Computed values

Ru5Si3 in Pbam, dilute W impurity | r2SCAN (remark: it replaces Si; with a chemical potential of -1.32 eV for the replaced atom) | E_sol relative to the pure solute element -0.83 eV
D019 Co3Pt in P63/mmc, dilute Al solute | r2SCAN (remark: it replaces Co; with a chemical potential of -0.1 eV for the replaced atom) | E_sol relative to the pure solute element -1.10 eV
Cu2Sb-type MnAlGe in P4/nmm, dilute Sr solute | r2SCAN (remark: it replaces Al; with a chemical potential of -0.34 eV for the replaced atom) | E_sol relative to the pure solute element 1.37 eV
Ti3NbN4 in Pm-3m, dilute Si impurity | r2SCAN (remark: it replaces Nb; with a chemical potential of -1.65 eV for the replaced atom) | E_sol relative to the pure solute element 0.31 eV
V3Te4 in C2/m, dilute Sn solute | r2SCAN (remark: it replaces V; with a chemical potential of -0.92 eV for the replaced atom) | E_sol relative to the pure solute element 0.55 eV
Sb4Te3 in R-3m, dilute S impurity | r²SCAN+rVV10 (remark: it replaces Te; with a chemical potential of -0.22 eV for the replaced atom) | E_sol relative to the pure solute element -0.24 eV
Y3Cu4Ge4 in Immm, dilute As impurity | r2SCAN (remark: it replaces Ge; with a chemical potential of -0.69 eV for the replaced atom) | E_sol relative to the pure solute element -1.28 eV
Pd3Si in Pnma, dilute As solute | r2SCAN (remark: it replaces Si; with a chemical potential of -2.33 eV for the replaced atom) | E_sol relative to the pure solute element -1.33 eV
Pu2C3-type diyttrium tricarbide, dilute Se impurity | r2SCAN (remark: it replaces C; with a chemical potential of -0.32 eV for the replaced atom) | E_sol relative to the pure solute element 0.12 eV
Heusler Co2MnGa, dilute Cu impurity | r2SCAN (remark: it replaces Co; with a chemical potential of -0.13 eV for the replaced atom) | E_sol relative to the pure solute element -0.27 eV
fluorite-type PtSn2, dilute Cu impurity | r2SCAN (remark: it replaces Sn; with a chemical potential of -0.07 eV for the replaced atom) | E_sol relative to the pure solute element 0.12 eV
CaPtAl in Pnma, dilute Cu solute | r2SCAN (remark: it replaces Pt; with a chemical potential of -2.37 eV for the replaced atom) | E_sol relative to the pure solute element -0.08 eV
CaRu2Ge2 in I4/mmm, dilute Ga impurity | r2SCAN (remark: it replaces Ge; with a chemical potential of -1.0 eV for the replaced atom) | E_sol relative to the pure solute element -0.37 eV
ditungsten nitride (W2N) in P6_3/mmc, dilute tantalum-for-tungsten substitution | r2SCAN (remark: with a chemical potential of 0.0 eV for the replaced atom) | E_sol relative to the pure solute element -0.86 eV
Mn5Si3-type pentavanadium trisilicide, dilute P impurity | r2SCAN (remark: it replaces Si; with a chemical potential of -0.92 eV for the replaced atom) | E_sol relative to the pure solute element -1.72 eV
V6C5 in P3112, dilute Si solute | r2SCAN (remark: it replaces V; with a chemical potential of -1.21 eV for the replaced atom) | E_sol relative to the pure solute element 2.42 eV
Ru2B3 in P6_3/mmc, dilute oxygen-for-boron substitution | r2SCAN (remark: with a chemical potential of -0.36 eV for the replaced atom) | E_sol relative to the pure solute element 1.41 eV